First-principles data

Ti2LiO4(100) slab [C2/m] by r²SCAN => surface energy per unit area 0.72 J m⁻²
orthorhombic CoLa2O4(001) slab [Cmce] by r²SCAN => surface energy per unit area 0.98 J m⁻²
rutile SnO2(310) slab [P42/mnm] by r²SCAN => surface energy per unit area 1.64 J m⁻²
Heusler Rh2CuSn [Fm-3m], (100) surface, ending in half a plane of Rh over CuSn by r²SCAN => surface energy per unit area 2.19 J m⁻²
ZnRbP(11-20) slab [P-6m2], 6.1-Å-thick slab by r2SCAN+D3(BJ) => surface energy per unit area 0.63 J m⁻²
AlNa3P2(121) slab [Ibam], outermost layer Na, subsurface Na and NaAl by r²SCAN => surface energy per unit area 0.46 J m⁻²
Hf5O2(22-1) slab [C2/c] by r2SCAN+rVV10 => surface energy per unit area 2.21 J m⁻²
NO2(11-1) slab [P-1] by r2SCAN+rVV10 => surface energy per unit area 0.18 J m⁻²
RhMgLa2O6(010) slab [P21/c], outermost layer 2 O, subsurface La by r²SCAN => surface energy per unit area 1.42 J m⁻²
Ga3Co6Mn6Ge(11-23) slab [R3m] by r²SCAN => surface energy per unit area 2.06 J m⁻²
Au7Pd3(310) slab [C2/m] by r²SCAN => surface energy per unit area 1.23 J m⁻²
Y2WIr3 [R-3m], (01-12) surface by r²SCAN => surface energy per unit area 2.09 J m⁻²